{"formula": "Sr16V8O31", "sg": "P1", "xc": "r²SCAN+U shifted to the HSE06 gap", "computed absorption onset relative to the band gap [eV]": 0.10, "optical absorption edge at 10 μm⁻¹ (direct transitions only) [eV]": 1.68, "589 nm absorption coefficient due to k-conserving transitions [per μm]": 16, "ideal solar cell efficiency for a 0.5 μm thick absorber with direct absorption only [%]": 27.1}
{"formula": "C16H13ClN2S", "sg": "P-1", "xc": "r²SCAN+rVV10 shifted to the HSE06 gap", "computed absorption onset relative to the band gap [eV]": 0.03, "optical absorption edge at 10 μm⁻¹ (direct transitions only) [eV]": 2.51, "589 nm absorption coefficient due to k-conserving transitions [per μm]": 0.00, "ideal solar cell efficiency for a 0.5 μm thick absorber with direct absorption only [%]": 12.0}
{"formula": "Li3SrMnN3", "sg": "R-3", "xc": "r²SCAN shifted to the HSE06 gap", "computed absorption onset relative to the band gap [eV]": 0.02, "optical absorption edge at 10 μm⁻¹ (direct transitions only) [eV]": 2.74, "589 nm absorption coefficient due to k-conserving transitions [per μm]": 0.00, "ideal solar cell efficiency for a 0.5 μm thick absorber with direct absorption only [%]": 8.7}
{"formula": "BiAuS2", "sg": "R-3m", "xc": "r²SCAN shifted to the HSE06 gap+SOC", "computed absorption onset relative to the band gap [eV]": 0.91, "optical absorption edge at 10 μm⁻¹ (direct transitions only) [eV]": 2.17, "589 nm absorption coefficient due to k-conserving transitions [per μm]": 6.6, "ideal solar cell efficiency for a 0.5 μm thick absorber with direct absorption only [%]": 10.3}
{"formula": "Ca3Mn3N5", "sg": "P-1", "xc": "r²SCAN shifted to the HSE06 gap", "computed absorption onset relative to the band gap [eV]": 0.05, "optical absorption edge at 10 μm⁻¹ (direct transitions only) [eV]": 1.41, "589 nm absorption coefficient due to k-conserving transitions [per μm]": 24, "ideal solar cell efficiency for a 0.5 μm thick absorber with direct absorption only [%]": 31.9}
{"formula": "Ba3NbAs3O", "sg": "Pnma", "xc": "r²SCAN+rVV10 shifted to the HSE06 gap", "computed absorption onset relative to the band gap [eV]": 0.18, "optical absorption edge at 10 μm⁻¹ (direct transitions only) [eV]": 1.99, "589 nm absorption coefficient due to k-conserving transitions [per μm]": 18, "ideal solar cell efficiency for a 0.5 μm thick absorber with direct absorption only [%]": 24.9}
{"formula": "CuNbF6", "sg": "R-3", "xc": "r²SCAN shifted to the HSE06 gap", "computed absorption onset relative to the band gap [eV]": 0.02, "optical absorption edge at 10 μm⁻¹ (direct transitions only) [eV]": 1.98, "589 nm absorption coefficient due to k-conserving transitions [per μm]": 57, "ideal solar cell efficiency for a 0.5 μm thick absorber with direct absorption only [%]": 21.7}
{"formula": "Na2TeI6", "sg": "R-3", "xc": "r²SCAN shifted to the HSE06 gap+SOC", "computed absorption onset relative to the band gap [eV]": 0.08, "optical absorption edge at 10 μm⁻¹ (direct transitions only) [eV]": 2.34, "589 nm absorption coefficient due to k-conserving transitions [per μm]": 0.00, "ideal solar cell efficiency for a 0.5 μm thick absorber with direct absorption only [%]": 16.6}
{"formula": "KPdCl2F", "sg": "P4/mmm", "xc": "r²SCAN shifted to the HSE06 gap", "computed absorption onset relative to the band gap [eV]": 0.46, "optical absorption edge at 10 μm⁻¹ (direct transitions only) [eV]": 2.46, "589 nm absorption coefficient due to k-conserving transitions [per μm]": 0.00, "ideal solar cell efficiency for a 0.5 μm thick absorber with direct absorption only [%]": 11.0}
{"formula": "Ag2SiS3", "sg": "P2_1/c", "xc": "r²SCAN shifted to the HSE06 gap", "computed absorption onset relative to the band gap [eV]": 0.38, "optical absorption edge at 10 μm⁻¹ (direct transitions only) [eV]": 3.81, "589 nm absorption coefficient due to k-conserving transitions [per μm]": 0.00, "ideal solar cell efficiency for a 0.5 μm thick absorber with direct absorption only [%]": 5.0}
{"formula": "MgNiCo2O6", "sg": "P-1", "xc": "r²SCAN+U shifted to the HSE06 gap", "computed absorption onset relative to the band gap [eV]": 0.11, "optical absorption edge at 10 μm⁻¹ (direct transitions only) [eV]": 2.22, "589 nm absorption coefficient due to k-conserving transitions [per μm]": 0.00, "ideal solar cell efficiency for a 0.5 μm thick absorber with direct absorption only [%]": 18.9}
{"formula": "LiFe2Cl6", "sg": "C2", "xc": "r²SCAN+U+rVV10 shifted to the HSE06 gap", "computed absorption onset relative to the band gap [eV]": 0.07, "optical absorption edge at 10 μm⁻¹ (direct transitions only) [eV]": 3.28, "589 nm absorption coefficient due to k-conserving transitions [per μm]": 0.90, "ideal solar cell efficiency for a 0.5 μm thick absorber with direct absorption only [%]": 10.7}
{"formula": "Na2InAlTe4", "sg": "I-4", "xc": "r²SCAN+rVV10 shifted to the HSE06 gap", "computed absorption onset relative to the band gap [eV]": 0.16, "optical absorption edge at 10 μm⁻¹ (direct transitions only) [eV]": 3.10, "589 nm absorption coefficient due to k-conserving transitions [per μm]": 0.00, "ideal solar cell efficiency for a 0.5 μm thick absorber with direct absorption only [%]": 8.9}
{"formula": "InS", "sg": "C2/m", "xc": "r²SCAN+rVV10 shifted to the HSE06 gap", "computed absorption onset relative to the band gap [eV]": 0.52, "optical absorption edge at 10 μm⁻¹ (direct transitions only) [eV]": 2.51, "589 nm absorption coefficient due to k-conserving transitions [per μm]": 0.00, "ideal solar cell efficiency for a 0.5 μm thick absorber with direct absorption only [%]": 12.0}
{"formula": "HfS3", "sg": "Cmcm", "xc": "r²SCAN+rVV10 shifted to the HSE06 gap", "computed absorption onset relative to the band gap [eV]": 0.60, "optical absorption edge at 10 μm⁻¹ (direct transitions only) [eV]": 2.85, "589 nm absorption coefficient due to k-conserving transitions [per μm]": 0.24, "ideal solar cell efficiency for a 0.5 μm thick absorber with direct absorption only [%]": 12.6}
{"formula": "Sr6Co3FeO12", "sg": "C2", "xc": "r²SCAN+U shifted to the HSE06 gap", "computed absorption onset relative to the band gap [eV]": 0.17, "optical absorption edge at 10 μm⁻¹ (direct transitions only) [eV]": 3.00, "589 nm absorption coefficient due to k-conserving transitions [per μm]": 0.00, "ideal solar cell efficiency for a 0.5 μm thick absorber with direct absorption only [%]": 6.0}
{"formula": "K2PbPaS4", "sg": "P2/m", "xc": "r²SCAN+rVV10 shifted to the HSE06 gap", "computed absorption onset relative to the band gap [eV]": 0.55, "optical absorption edge at 10 μm⁻¹ (direct transitions only) [eV]": 4.68, "589 nm absorption coefficient due to k-conserving transitions [per μm]": 0.00, "ideal solar cell efficiency for a 0.5 μm thick absorber with direct absorption only [%]": 9.0}
{"formula": "Ba2SnTe2S2", "sg": "P2_1/m", "xc": "r²SCAN+rVV10 shifted to the HSE06 gap", "computed absorption onset relative to the band gap [eV]": 0.76, "optical absorption edge at 10 μm⁻¹ (direct transitions only) [eV]": 2.50, "589 nm absorption coefficient due to k-conserving transitions [per μm]": 0.88, "ideal solar cell efficiency for a 0.5 μm thick absorber with direct absorption only [%]": 15.6}
{"formula": "MgNb2S4", "sg": "Pnnm", "xc": "r²SCAN shifted to the HSE06 gap", "computed absorption onset relative to the band gap [eV]": 0.89, "optical absorption edge at 10 μm⁻¹ (direct transitions only) [eV]": 1.96, "ideal solar cell efficiency for a 0.5 μm thick absorber with direct absorption only [%]": 11.2}
{"formula": "Na6BiF12", "sg": "P-1", "xc": "r²SCAN shifted to the HSE06 gap", "computed absorption onset relative to the band gap [eV]": 0.02, "optical absorption edge at 10 μm⁻¹ (direct transitions only) [eV]": 2.92, "589 nm absorption coefficient due to k-conserving transitions [per μm]": 0.00, "ideal solar cell efficiency for a 0.5 μm thick absorber with direct absorption only [%]": 6.4}
{"formula": "ordered Mg0.5Hg0.5S", "sg": "Pmc2_1", "xc": "r²SCAN shifted to the HSE06 gap", "computed absorption onset relative to the band gap [eV]": 0.08, "optical absorption edge at 10 μm⁻¹ (direct transitions only) [eV]": 3.29, "589 nm absorption coefficient due to k-conserving transitions [per μm]": 0.00, "ideal solar cell efficiency for a 0.5 μm thick absorber with direct absorption only [%]": 17.0}
{"formula": "Pb4SeCl6", "sg": "Cm", "xc": "r²SCAN shifted to the HSE06 gap+SOC", "computed absorption onset relative to the band gap [eV]": 0.13, "optical absorption edge at 10 μm⁻¹ (direct transitions only) [eV]": 3.07, "589 nm absorption coefficient due to k-conserving transitions [per μm]": 0.00, "ideal solar cell efficiency for a 0.5 μm thick absorber with direct absorption only [%]": 12.0}
{"formula": "K2AcScTe4", "sg": "P2/m", "xc": "r²SCAN+rVV10 shifted to the HSE06 gap", "computed absorption onset relative to the band gap [eV]": 0.50, "optical absorption edge at 10 μm⁻¹ (direct transitions only) [eV]": 2.61, "589 nm absorption coefficient due to k-conserving transitions [per μm]": 0.18, "ideal solar cell efficiency for a 0.5 μm thick absorber with direct absorption only [%]": 13.5}
{"formula": "Ag3ClF4", "sg": "Cc", "xc": "r²SCAN shifted to the HSE06 gap", "computed absorption onset relative to the band gap [eV]": 0.12, "optical absorption edge at 10 μm⁻¹ (direct transitions only) [eV]": 0.95, "589 nm absorption coefficient due to k-conserving transitions [per μm]": 34, "ideal solar cell efficiency for a 0.5 μm thick absorber with direct absorption only [%]": 22.4}
{"formula": "IrSbS", "sg": "Pca2_1", "xc": "r²SCAN shifted to the HSE06 gap", "computed absorption onset relative to the band gap [eV]": 0.53, "optical absorption edge at 10 μm⁻¹ (direct transitions only) [eV]": 2.62, "589 nm absorption coefficient due to k-conserving transitions [per μm]": 0.00, "ideal solar cell efficiency for a 0.5 μm thick absorber with direct absorption only [%]": 11.2}
{"formula": "RbMoCl6", "sg": "C2/c", "xc": "r²SCAN+U+rVV10 shifted to the HSE06 gap", "computed absorption onset relative to the band gap [eV]": 0.23, "optical absorption edge at 10 μm⁻¹ (direct transitions only) [eV]": 2.10, "589 nm absorption coefficient due to k-conserving transitions [per μm]": 10, "ideal solar cell efficiency for a 0.5 μm thick absorber with direct absorption only [%]": 25.6}
{"formula": "ordered Hg0.2Cd0.8Te", "sg": "R3m", "xc": "r²SCAN shifted to the HSE06 gap+SOC", "computed absorption onset relative to the band gap [eV]": 0.00, "optical absorption edge at 10 μm⁻¹ (direct transitions only) [eV]": 2.45, "589 nm absorption coefficient due to k-conserving transitions [per μm]": 8.2, "ideal solar cell efficiency for a 0.5 μm thick absorber with direct absorption only [%]": 23.7}
{"formula": "Tl3SeBr", "sg": "C2/m", "xc": "r²SCAN+rVV10 shifted to the HSE06 gap", "computed absorption onset relative to the band gap [eV]": 0.59, "optical absorption edge at 10 μm⁻¹ (direct transitions only) [eV]": 1.89, "589 nm absorption coefficient due to k-conserving transitions [per μm]": 13, "ideal solar cell efficiency for a 0.5 μm thick absorber with direct absorption only [%]": 14.8}
{"formula": "Pt3IrO8", "sg": "P6_3mc", "xc": "r²SCAN shifted to the HSE06 gap", "computed absorption onset relative to the band gap [eV]": 0.02, "optical absorption edge at 10 μm⁻¹ (direct transitions only) [eV]": 1.51, "589 nm absorption coefficient due to k-conserving transitions [per μm]": 16, "ideal solar cell efficiency for a 0.5 μm thick absorber with direct absorption only [%]": 30.8}
{"formula": "K2IrBr4F2", "sg": "C2/m", "xc": "r²SCAN+rVV10 shifted to the HSE06 gap", "computed absorption onset relative to the band gap [eV]": 0.49, "optical absorption edge at 10 μm⁻¹ (direct transitions only) [eV]": 2.13, "ideal solar cell efficiency for a 0.5 μm thick absorber with direct absorption only [%]": 19.2}
{"formula": "Bi3AlSe6", "sg": "Cmc2_1", "xc": "r²SCAN shifted to the HSE06 gap+SOC", "computed absorption onset relative to the band gap [eV]": 0.16, "optical absorption edge at 10 μm⁻¹ (direct transitions only) [eV]": 1.41, "589 nm absorption coefficient due to k-conserving transitions [per μm]": 49, "ideal solar cell efficiency for a 0.5 μm thick absorber with direct absorption only [%]": 27.4}
{"formula": "CoVS3", "sg": "P2_1/m", "xc": "r²SCAN+rVV10 shifted to the HSE06 gap", "computed absorption onset relative to the band gap [eV]": 0.26, "optical absorption edge at 10 μm⁻¹ (direct transitions only) [eV]": 1.55, "589 nm absorption coefficient due to k-conserving transitions [per μm]": 47, "ideal solar cell efficiency for a 0.5 μm thick absorber with direct absorption only [%]": 25.1}